Computed values

Formula & Space group & lab value & Method & Result \\
\hline
scandium tin nitride (Sc6Sn2N) & Fm-3m & - & r2SCAN meta-GGA & lowest optical-branch frequency at the BZ center (negative for an imaginary mode) 107.2 cm⁻¹; mean linear expansion coefficient α at 300 K 10.79 ppm/°C; mode-averaged Grüneisen parameter at T = 300 K 1.432; constant-pressure heat capacity (Cp) at 300 K 215.91 J/(mol K); standard entropy at 298.15 K 281.52 J/(mol K) \\
MoSi2C3 & I-4m2 & - & PET-OMAD-S (machine-learned potential) & lowest optical-branch frequency at the BZ center (negative for an imaginary mode) 162.6 cm⁻¹; mean linear expansion coefficient α at 300 K 2.203 ppm/°C; mode-averaged Grüneisen parameter at T = 300 K 0.576; constant-pressure heat capacity (Cp) at 300 K 97.02 J/(mol K); standard entropy at 298.15 K 88.20 J/(mol K) \\
intermetallic Sc2RuNi & Fm-3m & - & PET-OMAD-S (machine-learned potential) & lowest optical-branch frequency at the BZ center (negative for an imaginary mode) 163.1 cm⁻¹; mean linear expansion coefficient α at 300 K 10.20 ppm/°C; mode-averaged Grüneisen parameter at T = 300 K 1.573; constant-pressure heat capacity (Cp) at 300 K 94.44 J/(mol K); standard entropy at 298.15 K 121.64 J/(mol K) \\
α2-Ti3Al & - & linear thermal expansion coefficient = 12 10⁻⁶/K (296 to 1273 K) & r2SCAN meta-GGA & lowest optical-branch frequency at the BZ center (negative for an imaginary mode) 156.2 cm⁻¹; mean linear expansion coefficient α at 300 K 7.566 ppm/°C; linear thermal expansion coefficient perpendicular to the c axis at 300 K 7.361 ppm/°C; c-axis coefficient of thermal expansion (CTE) at 300 K 7.976 ppm/°C; mode-averaged Grüneisen parameter at T = 300 K 1.230; constant-pressure heat capacity (Cp) at 300 K 90.16 J/(mol K) \\
RuIr2 & P-3m1 & - & PET-OMAD-S (machine-learned potential) & lowest optical-branch frequency at the BZ center (negative for an imaginary mode) 101.0 cm⁻¹; mean linear expansion coefficient α at 300 K 6.625 ppm/°C; linear thermal expansion coefficient perpendicular to the c axis at 300 K 6.345 ppm/°C; c-axis coefficient of thermal expansion (CTE) at 300 K 7.185 ppm/°C; mode-averaged Grüneisen parameter at T = 300 K 2.524; constant-pressure heat capacity (Cp) at 300 K 72.09 J/(mol K) \\
Ba2SrSO6 & Fm-3m & - & PET-OMAD-S (machine-learned potential) & lowest optical-branch frequency at the BZ center (negative for an imaginary mode) 110.9 cm⁻¹; mean linear expansion coefficient α at 300 K 11.34 ppm/°C; mode-averaged Grüneisen parameter at T = 300 K 1.729; constant-pressure heat capacity (Cp) at 300 K 195.4 J/(mol K); standard entropy at 298.15 K 214.6 J/(mol K) \\
high-temperature LaBO3 & - & - & r2SCAN meta-GGA & lowest optical-branch frequency at the BZ center (negative for an imaginary mode) 84.95 cm⁻¹; mean linear expansion coefficient α at 300 K 12.99 ppm/°C; mode-averaged Grüneisen parameter at T = 300 K 1.768; constant-pressure heat capacity (Cp) at 300 K 85.85 J/(mol K); standard entropy at 298.15 K 97.20 J/(mol K) \\
AgCd2GaSe4 & I-42m & - & r2SCAN meta-GGA & lowest optical-branch frequency at the BZ center (negative for an imaginary mode) 33.01 cm⁻¹; mean linear expansion coefficient α at 300 K 4.941 ppm/°C; mode-averaged Grüneisen parameter at T = 300 K 0.546; constant-pressure heat capacity (Cp) at 300 K 192.00 J/(mol K); standard entropy at 298.15 K 337.44 J/(mol K) \\
La6In2NO & Fm-3m & - & PET-OMAD-S (machine-learned potential) & lowest optical-branch frequency at the BZ center (negative for an imaginary mode) 27.94 cm⁻¹; mean linear expansion coefficient α at 300 K 10.09 ppm/°C; mode-averaged Grüneisen parameter at T = 300 K 1.279; constant-pressure heat capacity (Cp) at 300 K 242.9 J/(mol K); standard entropy at 298.15 K 465.0 J/(mol K) \\
intermetallic LiMgPtSn & F-43m & - & DFT (PBEsol) & lowest optical-branch frequency at the BZ center (negative for an imaginary mode) 120.5 cm⁻¹; mean linear expansion coefficient α at 300 K 15.45 ppm/°C; mode-averaged Grüneisen parameter at T = 300 K 1.955; constant-pressure heat capacity (Cp) at 300 K 94.60 J/(mol K); standard entropy at 298.15 K 131.64 J/(mol K) \\
magnesium niobium boride (MgNb2B6) & P6/mmm & - & DFT (PBEsol) & lowest optical-branch frequency at the BZ center (negative for an imaginary mode) 244.0 cm⁻¹; mean linear expansion coefficient α at 300 K 5.462 ppm/°C; mode-averaged Grüneisen parameter at T = 300 K 1.454; constant-pressure heat capacity (Cp) at 300 K 140.85 J/(mol K); standard entropy at 298.15 K 101.70 J/(mol K) \\
hafnium palladium silicide (HfPdSi) & C2/m & - & r2SCAN meta-GGA & lowest optical-branch frequency at the BZ center (negative for an imaginary mode) 109.6 cm⁻¹; mean linear expansion coefficient α at 300 K 8.485 ppm/°C; mode-averaged Grüneisen parameter at T = 300 K 1.940; constant-pressure heat capacity (Cp) at 300 K 69.96 J/(mol K); standard entropy at 298.15 K 94.02 J/(mol K) \\
barium oxide (BaO2) & Cmcm & BaO2 (I4/mmm): heat capacity = 66.9 J/(mol K) (298 K), standard entropy = 93.1 J/(mol K) (298 K) & DFT (PBEsol) & lowest optical-branch frequency at the BZ center (negative for an imaginary mode) 91.84 cm⁻¹; mean linear expansion coefficient α at 300 K 27.11 ppm/°C; mode-averaged Grüneisen parameter at T = 300 K 0.582; constant-pressure heat capacity (Cp) at 300 K 64.80 J/(mol K); standard entropy at 298.15 K 85.80 J/(mol K) \\
platinum phosphide (PtP2) & C2/c & - & r2SCAN meta-GGA & lowest optical-branch frequency at the BZ center (negative for an imaginary mode) 104.5 cm⁻¹; mean linear expansion coefficient α at 300 K 4.719 ppm/°C; mode-averaged Grüneisen parameter at T = 300 K 0.874; constant-pressure heat capacity (Cp) at 300 K 62.40 J/(mol K); standard entropy at 298.15 K 69.54 J/(mol K) \\
niobium selenide (Nb2Se3) & P21/m & - & DFT (PBEsol) & lowest optical-branch frequency at the BZ center (negative for an imaginary mode) 93.12 cm⁻¹; mean linear expansion coefficient α at 300 K 11.28 ppm/°C; mode-averaged Grüneisen parameter at T = 300 K 1.489; constant-pressure heat capacity (Cp) at 300 K 120.00 J/(mol K); standard entropy at 298.15 K 162.20 J/(mol K) \\
lutetium telluride (LuTe) & P-6m2 & - & r2SCAN meta-GGA & lowest optical-branch frequency at the BZ center (negative for an imaginary mode) 131.8 cm⁻¹; mean linear expansion coefficient α at 300 K 12.44 ppm/°C; linear thermal expansion coefficient perpendicular to the c axis at 300 K 12.42 ppm/°C; c-axis coefficient of thermal expansion (CTE) at 300 K 12.48 ppm/°C; mode-averaged Grüneisen parameter at T = 300 K 1.658; constant-pressure heat capacity (Cp) at 300 K 51.06 J/(mol K) \\
CO2 & Pna21 & - & DFT (PBEsol) & lowest optical-branch frequency at the BZ center (negative for an imaginary mode) 265.4 cm⁻¹; mean linear expansion coefficient α at 300 K 4.917 ppm/°C; mode-averaged Grüneisen parameter at T = 300 K 0.803; constant-pressure heat capacity (Cp) at 300 K 34.29 J/(mol K); standard entropy at 298.15 K 22.494 J/(mol K) \\
HgInPSe & R3m & - & r2SCAN meta-GGA & lowest optical-branch frequency at the BZ center (negative for an imaginary mode) 29.20 cm⁻¹; mean linear expansion coefficient α at 300 K 5.588 ppm/°C; mode-averaged Grüneisen parameter at T = 300 K 0.687; constant-pressure heat capacity (Cp) at 300 K 94.08 J/(mol K); standard entropy at 298.15 K 162.36 J/(mol K) \\
AlBN2 & Pmc21 & - & PET-OMAD-S (machine-learned potential) & lowest optical-branch frequency at the BZ center (negative for an imaginary mode) 245.2 cm⁻¹; mean linear expansion coefficient α at 300 K 3.390 ppm/°C; mode-averaged Grüneisen parameter at T = 300 K 0.994; constant-pressure heat capacity (Cp) at 300 K 51.84 J/(mol K); standard entropy at 298.15 K 31.072 J/(mol K) \\
ScAl2Si2 & P-3m1 & - & r2SCAN meta-GGA & lowest optical-branch frequency at the BZ center (negative for an imaginary mode) 162.1 cm⁻¹; mean linear expansion coefficient α at 300 K 10.29 ppm/°C; mode-averaged Grüneisen parameter at T = 300 K 1.364; constant-pressure heat capacity (Cp) at 300 K 111.05 J/(mol K); standard entropy at 298.15 K 122.10 J/(mol K) \\
magnesium scandium carbide (MgSc3C) & Pm-3m & - & DFT (PBEsol) & lowest optical-branch frequency at the BZ center (negative for an imaginary mode) 178.5 cm⁻¹; mean linear expansion coefficient α at 300 K 7.912 ppm/°C; mode-averaged Grüneisen parameter at T = 300 K 1.061; constant-pressure heat capacity (Cp) at 300 K 115.20 J/(mol K); standard entropy at 298.15 K 130.45 J/(mol K) \\
half-Heusler ZrPdGe & F-43m & - & DFT (PBEsol) & lowest optical-branch frequency at the BZ center (negative for an imaginary mode) 188.2 cm⁻¹; mean linear expansion coefficient α at 300 K 7.600 ppm/°C; mode-averaged Grüneisen parameter at T = 300 K 1.597; constant-pressure heat capacity (Cp) at 300 K 71.28 J/(mol K); standard entropy at 298.15 K 96.15 J/(mol K) \\
Al4PAs3 & I-42m & - & DFT (PBEsol) & lowest optical-branch frequency at the BZ center (negative for an imaginary mode) 98.89 cm⁻¹; average ε∞ 9.222; mean linear expansion coefficient α at 300 K 3.277 ppm/°C; mode-averaged Grüneisen parameter at T = 300 K 0.460; constant-pressure heat capacity (Cp) at 300 K 174.08 J/(mol K); standard entropy at 298.15 K 210.00 J/(mol K) \\
intermetallic MoRh & P4/mmm & - & DFT (PBEsol) & lowest optical-branch frequency at the BZ center (negative for an imaginary mode) 153.4 cm⁻¹; mean linear expansion coefficient α at 300 K 7.147 ppm/°C; linear thermal expansion coefficient perpendicular to the c axis at 300 K 6.237 ppm/°C; c-axis coefficient of thermal expansion (CTE) at 300 K 8.968 ppm/°C; mode-averaged Grüneisen parameter at T = 300 K 2.297; constant-pressure heat capacity (Cp) at 300 K 48.52 J/(mol K) \\
Ru2GaAl & P4/mmm & - & PET-OMAD-S (machine-learned potential) & lowest optical-branch frequency at the BZ center (negative for an imaginary mode) 134.9 cm⁻¹; mean linear expansion coefficient α at 300 K 9.359 ppm/°C; mode-averaged Grüneisen parameter at T = 300 K 2.025; constant-pressure heat capacity (Cp) at 300 K 93.08 J/(mol K); standard entropy at 298.15 K 115.72 J/(mol K) \\
intermetallic RuPt3 & Pmmm & - & DFT (PBEsol) & lowest optical-branch frequency at the BZ center (negative for an imaginary mode) 95.00 cm⁻¹; mean linear expansion coefficient α at 300 K 7.733 ppm/°C; mode-averaged Grüneisen parameter at T = 300 K 2.497; constant-pressure heat capacity (Cp) at 300 K 101.12 J/(mol K); standard entropy at 298.15 K 148.24 J/(mol K) \\
CaMgSb & I4/mmm & - & PET-OMAD-S (machine-learned potential) & lowest optical-branch frequency at the BZ center (negative for an imaginary mode) 75.86 cm⁻¹; mean linear expansion coefficient α at 300 K 18.71 ppm/°C; mode-averaged Grüneisen parameter at T = 300 K 1.622; constant-pressure heat capacity (Cp) at 300 K 73.29 J/(mol K); standard entropy at 298.15 K 107.46 J/(mol K) \\
Ca3MgO & Pm-3m & - & PET-OMAD-S (machine-learned potential) & lowest optical-branch frequency at the BZ center (negative for an imaginary mode) 155.5 cm⁻¹; mean linear expansion coefficient α at 300 K 27.53 ppm/°C; mode-averaged Grüneisen parameter at T = 300 K 2.188; constant-pressure heat capacity (Cp) at 300 K 123.60 J/(mol K); standard entropy at 298.15 K 158.95 J/(mol K) \\
WV2Si6 & C222 & - & PET-OMAD-S (machine-learned potential) & lowest optical-branch frequency at the BZ center (negative for an imaginary mode) 162.0 cm⁻¹; mean linear expansion coefficient α at 300 K 7.769 ppm/°C; mode-averaged Grüneisen parameter at T = 300 K 1.611; constant-pressure heat capacity (Cp) at 300 K 191.70 J/(mol K); standard entropy at 298.15 K 179.64 J/(mol K) \\
half-Heusler ScPtBi & - & - & r2SCAN meta-GGA & lowest optical-branch frequency at the BZ center (negative for an imaginary mode) 132.8 cm⁻¹; mean linear expansion coefficient α at 300 K 9.451 ppm/°C; mode-averaged Grüneisen parameter at T = 300 K 1.785; constant-pressure heat capacity (Cp) at 300 K 72.81 J/(mol K); standard entropy at 298.15 K 115.17 J/(mol K) \\
Ru2GeSi & Fm-3m & - & DFT (PBEsol) & lowest optical-branch frequency at the BZ center (negative for an imaginary mode) 190.5 cm⁻¹; mean linear expansion coefficient α at 300 K 8.657 ppm/°C; mode-averaged Grüneisen parameter at T = 300 K 2.280; constant-pressure heat capacity (Cp) at 300 K 93.12 J/(mol K); standard entropy at 298.15 K 107.28 J/(mol K) \\
CrB-type ZrNi & - & - & DFT (PBEsol) & lowest optical-branch frequency at the BZ center (negative for an imaginary mode) 119.6 cm⁻¹; mean linear expansion coefficient α at 300 K 8.277 ppm/°C; mode-averaged Grüneisen parameter at T = 300 K 1.492; constant-pressure heat capacity (Cp) at 300 K 49.06 J/(mol K); standard entropy at 298.15 K 69.18 J/(mol K) \\